DFT (r2SCAN) run on Ga₃AgAs₂Se₂ (P4̄m2) finished: αe = 0.120, binding energy of the electron polaron = 3.2 meV, m*_pol (electron) = 0.062 m0, αh = 0.332, stabilisation energy of the hole polaron = 8.8 meV, polaron effective mass mp* (holes) = 0.60 m0
r²SCAN with HSE06 band edges run on Pd₂B on InAlAs₂(001) (remark: this method failed its lab check) finished: barrier height ΦBn = 0.65 eV, barrier height ΦBp = 0.71 eV
r²SCAN+U run on W₂CsO₆ (I4₁/amd) finished: Cs 5p orbital occupancy per atom = 6.0, Cs 5p-band center vs. EF (occupied states) = -9.12 eV, W 5d orbital occupancy per atom = 3.1, W 5d-band center vs. EF (occupied states) = -6.56 eV, O 2p orbital occupancy per atom = 4.9, O 2p-band center vs. EF (occupied states) = -5.26 eV
DFT-PBEsol run on Pt₂MgSi₂ (C2/m), V_{Pt}× defect, 30-atom cell, chemical potentials of the pure elements finished: E_f = 2.49 eV
r²SCAN+rVV10 run on PaY₂Tl₂S₆ (C2/m) finished: valence-band effective DOS at 300 K = 8.9e+20 cm⁻³, spacing between the uppermost valence band and the next one of like spin = 1.66 eV, absolute energy difference between the majority- and minority-spin VBMs = 1.60 eV
r²SCAN+rVV10 shifted to the HSE06 gap run on RbCmSe₂ (R3̄m) finished: n(0) = 2.33, ion-clamped dielectric constant = 5.42, index of refraction n for 589 nm light = 2.50, optical anisotropy Δn in the long-wavelength limit = 0.154, Δn(589 nm) = 0.236, V-number = 8.7
DFT (r2SCAN) run on Ga₃Ta₅ (I4/mcm) finished: first moment of the normalized tantalum partial phonon density of states = 128 cm^-1, first moment of the normalized gallium partial phonon density of states = 204 cm^-1
r²SCAN with HSE06 band edges run on chalcopyrite CdGeP2 (I-42d), C on P's site, in the growth that favours it most finished: E_form at the VBM (q = 0) = 3.03 eV, E_form at the VBM (q = -1) = 3.05 eV
r²SCAN with HSE06 band edges run on BeSnAsP (I212121), P vacancy, in the growth that favours it most finished: E_form at the VBM (q = +1) = 1.07 eV, E_form at the VBM (q = 0) = 1.55 eV, E_form at the VBM (q = -1) = 2.41 eV
DFT (r2SCAN) run on Zr₃ScY₂N₆ (C2/m) finished: average volume of yttrium atoms by Bader partitioning = 12.5 Å^3, average volume of scandium atoms by Bader partitioning = 9.5 Å^3, average volume of zirconium atoms by Bader partitioning = 11.5 Å^3, average volume of nitrogen atoms by Bader partitioning = 13.9 Å^3
DFT (r2SCAN) run on Ga₂RuSc₆ (P6̄2m) finished: Sc 3d orbital occupancy per atom = 1.8, Sc 3d-band center vs. EF (occupied states) = -1.47 eV, Ru 4d orbital occupancy per atom = 7.6, Ru 4d-band center vs. EF (occupied states) = -2.40 eV, Ga 4s orbital occupancy per atom = 1.3, Ga 4s-band center vs. EF (occupied states) = -6.29 eV
hybrid DFT (HSE06) run on CrHgCl₃ (R3̄) finished: maximum absolute local magnetic moment on Cr (atomic-sphere integration) = 2.78 μB